First-principles data

compound, space group, theory, bulk elastic modulus [GPa], lab value
tetragonal Ba2ZrSe2S2, No. 139, r²SCAN+rVV10, 59, -
monoclinic TiCl3, No. 15, r²SCAN+U+rVV10, 18, -
orthorhombic V2H, No. 21, PET-OMAD-S (machine-learned potential), 185, "VH0.5 (alloy): bulk modulus = 193.5 GPa (298 K, DAC XRD compression)"
NaCaB5O6(OH)6·5H2O, P-1, SCAN, 42, -
orthorhombic ScPO4, No. 63, SevenNet-l3i5+D3(BJ) (machine-learned potential), 90, -
orthorhombic La3Al3Si, No. 44, PET-MAD-S 1.6 (machine-learned potential), 54, -
HfZrMnCu, F-43m, r²SCAN, 152, -
tetragonal TaMnPt6, No. 123, r²SCAN, 249, -
orthorhombic Ba2VSe3F2, No. 62, r²SCAN, 41, -
CoPd2, Pnma, PET-OMat-S (machine-learned potential), 148, -
Cu3FeO6, Ibca, r²SCAN+U, 170, -
MgInGa, F-43m, r²SCAN, 51, -